{"formula": "triclinic Ca3CTe", "sg": "P-1", "xc": "r2SCAN", "cell volume (75 atoms) [Å³]": 2290}
{"formula": "BaMgZnAs2", "sg": "P42/mmc", "xc": "r2SCAN", "conventional cell volume (10 atoms) [Å³]": 243.2, "volume per atom [Å³]": 24.32}
{"formula": "orthorhombic LaPtGa3", "sg": "Fmm2", "xc": "PET-OMAD-S (machine-learned potential)", "unit cell volume (Z = 4) [Å³]": 390.4}
{"formula": "tetragonal Ta5Ge3", "sg": "I4/mcm", "xc": "PBE", "unit-cell volume [Å³]": 537.6, "number of atoms in the cell": 32, "volume per atom [Å³]": 16.80}
{"formula": "orthorhombic Ti2MoC3", "sg": "Pnma", "xc": "r2SCAN", "volume of the conventional unit cell (24 atoms) [Å³]": 243.6}
{"formula": "cubic AgIr3", "sg": "Pm-3m", "xc": "PBE", "unit-cell volume [Å³]": 60.68, "number of atoms in the cell": 4}
{"formula": "trigonal HfZr2S6", "sg": "P-31m", "xc": "HSE06+D3(BJ)", "unit cell volume (9 atoms) [Å³]": 191.9}
{"formula": "rhombohedral ordered Sn0.8Ge0.2Se", "sg": "R-3m", "xc": "GAM", "conventional cell volume (hexagonal axes) [Å³]": 880.9, "number of atoms in the cell": 30}
{"formula": "orthorhombic InSb", "sg": "Cmcm", "xc": "r2SCAN", "volume of the unit cell [Å³]": 689.4, "number of atoms in the cell": 24}
{"formula": "cubic Sr2CuWO6", "sg": "Fm-3m", "xc": "PBEsol", "volume of the conventional unit cell (Z = 4) [Å³]": 492.1}
{"formula": "La3RuZn2", "sg": "P4/mmm", "xc": "OFR2", "unit cell volume (Z = 1) [Å³]": 145.8}
{"formula": "tetragonal Fe2SbO5", "sg": "I4_1/amd", "xc": "PBEsol", "unit-cell volume [Å³]": 428.0, "number of formula units Z": 4}
{"formula": "orthorhombic CsNaSnSeS", "sg": "Pnma", "xc": "r2SCAN+rVV10", "volume of the unit cell [Å³]": 630.4, "number of atoms in the cell": 20}
{"formula": "cubic Ta3Ru", "sg": "Pm-3n", "xc": "HSE06", "unit-cell volume [Å³]": 134.1, "number of atoms in the cell": 8}
{"formula": "monoclinic CsSeO2F", "sg": "Cm", "xc": "r2SCAN", "volume of the conventional unit cell [Å³]": 203.2, "number of atoms in the cell": 10, "volume per atom [Å³]": 20.32}
{"formula": "trigonal ordered InP0.5As0.5", "sg": "P3m1", "xc": "SevenNet-l3i5 (machine-learned potential)", "cell volume (4 atoms) [Å³]": 112.2}
{"formula": "trigonal GaBSb2", "sg": "P3m1", "xc": "MACE-MPA-0 (machine-learned potential)", "unit cell volume [Å³]": 94.76, "number of atoms in the cell": 4, "volume per atom [Å³]": 23.69}
{"formula": "chalcopyrite CdGeAs2", "xc": "HSE06", "volume of the unit cell [Å³]": 406.7, "number of formula units Z": 4}
{"formula": "orthorhombic Y2Sc2BiS3", "sg": "Cmmm", "xc": "vdW-DF-cx", "cell volume V (16 atoms) [Å³]": 341.5}
{"formula": "orthorhombic ZnTa2O6", "sg": "Imm2", "xc": "GAM", "cell volume V [Å³]": 224.5, "number of formula units Z": 2, "volume per atom [Å³]": 12.47}
{"formula": "CaAs2", "sg": "Pnma", "xc": "LDA", "volume of the unit cell (12 atoms) [Å³]": 257.4}
{"formula": "hexagonal SnSSe", "sg": "P6_3mc", "xc": "PET-MAD-S 1.6+D3(BJ) (machine-learned potential)", "unit-cell volume (6 atoms) [Å³]": 146.5}
{"formula": "trigonal V2WO6", "sg": "P321", "xc": "r2SCAN+U", "cell volume [Å³]": 287.0, "number of atoms in the cell": 27}
{"formula": "tetragonal Zr2NiPdSn2", "sg": "P-4m2", "xc": "PBE", "volume of the conventional unit cell [Å³]": 123.6, "number of atoms in the cell": 6}